Calculations on hexagonal AuBaSi (space group P63/mmc) with r²SCAN yield a volume of the unit cell (Z = 2) of 163.2 Å³.

With r²SCAN, we obtain for trigonal MgSe4Zn3 (space group P3m1) a volume of the unit cell of 188.8 Å³ and a number of atoms in the cell of 8.

Calculations on rhombohedral InKO2 (space group R-3m) with GGA-PBE yield a volume of the unit cell (hexagonal axes) of 180.7 Å³, a number of formula units Z of 3 and a volume per atom of 15.06 Å³.

With r2SCAN+rVV10, we obtain for triclinic C18H12MnN2O4 (space group P-1) a volume of the unit cell (74 atoms) of 785.9 Å³.

With r²SCAN, we obtain for orthorhombic GeMgO2S2Zn2 (space group Pmm2) a volume of the unit cell of 148.0 Å³ and a number of atoms in the cell of 8.

With SevenNet-l3i5 (machine-learned potential), we obtain for tetragonal InPd2SnSr (space group P4/nmm) a volume of the unit cell (10 atoms) of 240.6 Å³ and a volume per atom of 24.06 Å³.

With HSE, we obtain for tetragonal MgPbS2 (space group I-42d) a volume of the unit cell (16 atoms) of 454.4 Å³ and a volume per atom of 28.40 Å³.

Calculations on orthorhombic As3In7P3Sb (space group Imm2) with GFN1-xTB (tight binding) yield a volume of the unit cell of 788.5 Å³ and a number of formula units Z of 2.

With r²SCAN, we obtain for tetragonal GeSe4Zn2 (space group I-42m) a volume of the unit cell of 343.3 Å³ and a number of formula units Z of 2.

Calculations on orthorhombic B4Ra2Rh5 (space group Fmmm) with r²SCAN yield a volume of the unit cell (44 atoms) of 685.1 Å³.

Calculations on cubic Cu8Ga3Ti5 (space group Pm-3m) with GGA-PBEsol yield a volume of the unit cell of 213.8 Å³, a number of atoms in the cell of 16 and a volume per atom of 13.36 Å³.

Calculations on rhombohedral AgMg4 (space group R-3m) with r²SCAN yield a volume of the unit cell (hexagonal axes) of 314.8 Å³, a number of formula units Z of 3 and a volume per atom of 20.99 Å³.

With GGA-PBEsol, we obtain for Cu2Mn2Ga2Se5S (space group P1) (remark: not the ground state) a volume of the unit cell (12 atoms) of 260.7 Å³ and a volume per atom of 21.73 Å³.

Calculations on orthorhombic Li2O (space group Pnma) with rigid-ion Morse (force field) yield a volume of the unit cell of 93.15 Å³ and a number of formula units Z of 4.

With vdW-DF3-opt2, we obtain for cubic HNSn (space group P213) a volume of the unit cell of 164.4 Å³ and a number of formula units Z of 4.

Calculations on tetragonal AsCsMg (space group P4/nmm) with LDA yield a volume of the unit cell (6 atoms) of 170.9 Å³ and a volume per atom of 28.48 Å³.

With r²SCAN, we obtain for TiAl2Si (space group I-4m2) a volume of the unit cell of 117.0 Å³ and a number of formula units Z of 2.

Calculations on orthorhombic Br (space group Cmce) with r2SCAN+D3(BJ) yield a volume of the unit cell (8 atoms) of 250.3 Å³.

Calculations on orthorhombic IrPS (space group Pmn21) with r²SCAN yield a volume of the unit cell (Z = 2) of 93.78 Å³.

Calculations on cubic GaN with GGA-PBE yield a volume of the unit cell (8 atoms) of 95.26 Å³.

Calculations on monoclinic Cs2PbSe2 (space group P21/c) with r2SCAN+rVV10 yield a volume of the unit cell (20 atoms) of 821.8 Å³.

Calculations on Cr2P (space group Fm-3m) with r²SCAN (remark: doubtful) yield a volume of the unit cell of 175.3 Å³ and a number of atoms in the cell of 12.

With GGA-PBE, we obtain for orthorhombic FO7Ta3 (space group Cmmm) a volume of the unit cell of 272.3 Å³, a number of atoms in the cell of 22 and a volume per atom of 12.38 Å³.

With PET-OMat-S (machine-learned potential), we obtain for trigonal Co6FeNi5 (space group P3m1) a volume of the unit cell (Z = 1) of 130.3 Å³.